Simulation summary

compound & symmetry & system & functional & remark & result & observed \\
\hline
Ti2CAs & R3m & - & SevenNet-0 (machine-learned potential) & - & cell volume per atom 13.5 Å^3/atom & - \\
AgScP$_2$O$_7$ & P2$_1$/c & calculated at 300 K & r2SCAN meta-GGA & - & third-order force as a percentage of the second-order force for classical thermal displacements 14; coherences' conductivity κ$_C$ as a percentage of total lattice thermal conductivity 53 & - \\
Ge$_3$As$_2$Te$_6$ & R$\bar{3}$m & - & r²SCAN+rVV10 & - & energy above the ground-state hull 33 meV/atom; cohesive energy 3.04 eV atom⁻¹; density ρ 6.31 g/cm3; SOC-corrected formation energy -0.002 eV atom⁻¹ & density = 6.29 g/cm³ (trigonal, X-ray density) \\
Pb$_2$CdSn$_3$S$_6$ & C2/m & - & SevenNet-l3i5 (machine-learned potential) & - & softest optical mode frequency at q = 0 (negative if unstable) -27.09 cm^-1 & - \\
Hg2ZnSe3 & Cc & holes & r²SCAN with spin–orbit coupling & The undoped crystal's own electrons and holes change the coefficient by 10 μV/K or more up to 10¹⁹ per cm³ at 300 K, up to 10²⁰ at 600 K and up to 10²⁰ at 900 K, and the second set's often at heavier doping and lower temperature too. Those values, of which some even have their sign reversed, hang on the gap, and on giving electrons and holes the same relaxation time. r2SCAN usually makes a gap too narrow. HSE06 gives these bands a gap of 0.47 eV & thermoelectric power (TEP) at room temperature with doping of 1e+18 per cubic centimetre -26 uV/K; thermoelectric power (TEP) at room temperature with doping of 1e+19 per cubic centimetre 220 uV/K; thermoelectric power (TEP) at room temperature with doping of 1e+20 per cubic centimetre 127 uV/K; thermoelectric power (TEP) at room temperature with doping of 1e+21 per cubic centimetre 50 uV/K & - \\
IrHgIn$_3$ & Pm$\bar{3}$m & - & r2SCAN meta-GGA & - & calculated SOC-corrected band gap 0.00 eV & - \\
LaZnFeTiO$_6$ & Pc & - & r²SCAN+U & - & magnitude of e²qQ/h at the Zn site 34.6 MHz; highest nuclear quadrupole resonance frequency of zinc 9.92 MHz; electric field gradient V$_{zz}$ at Fe -3.50 ×10²¹ V/m²; asymmetry parameter of the electric field gradient at Fe 0.33; electric field gradient V$_{zz}$ at Ti -4.86 ×10²¹ V/m²; asymmetry parameter of the electric field gradient at Ti 0.71 & - \\
PdF2-type CoF$_2$ & - & - & r²SCAN+U & - & constant-volume specific heat (Cv, 298 K) 0.659 J/(g K) & - \\
La$_3$PdIn$_{11}$ & P4/mmm & - & r2SCAN meta-GGA & - & ε″ (interband, 3 eV) 8.4; ε″ (interband, 5 eV) 7.3 & - \\
C$_2$H$_3$KN$_8$O$_2$ & P$\bar{1}$ & - & r²SCAN+rVV10 & - & effective hole mass along a direction 4° from the a axis 4.4 m_0; hole mass 8° off the c-axis 9.9 m_0 & - \\
PbAl$_2$O$_4$ & Ama2 & - & r2SCAN meta-GGA & - & calculated spin-orbit-corrected direct band-gap energy 4.23 eV & - \\
Nd(OH)2F & P21/m & - & r²SCAN+rVV10 & - & density ρ 5.18 g/cm3; decomposition energy ΔE$_d$ (compound minus competing phases) -5 meV/atom & - \\
Ba4Nb4O11 & P4/mmm & - & r2SCAN meta-GGA & - & Re(ε) at 633 nm -1.6; imaginary permittivity ε″ at 633 nm 1.6 & - \\
beta-AgBiSe$_2$ & - & Bi antisite on the Ag site & HSE06 hybrid DFT & further charges may be stable & (2+/+) level relative to the valence band maximum 0.72 eV; (2+/+) level's depth below the conduction band minimum 0.00 eV; (+/0) level relative to the valence band maximum 0.72 eV; (+/0) level's depth below the conduction band minimum 0.00 eV & - \\
TlCdPS$_4$ & P2$_1$/m & - & r²SCAN+rVV10 & - & energy above the ground-state hull 17 meV/atom; cohesive energy 3.30 eV atom⁻¹; density ρ 4.83 g/cm3; SOC-corrected formation energy -0.487 eV atom⁻¹ & - \\
junction between barium stannate and La$_{0.5}$Bi$_{0.5}$Al$_{0.25}$Sc$_{0.75}$O$_3$ grown on NdScO$_3$(001) & - & - & a dielectric-dependent hybrid with spin–orbit coupling & this method failed a lab check: barrier for electrons & barrier height for electrons going from BaSnO$_3$ to La$_{0.5}$Bi$_{0.5}$Al$_{0.25}$Sc$_{0.75}$O$_3$ 1.724 eV & - \\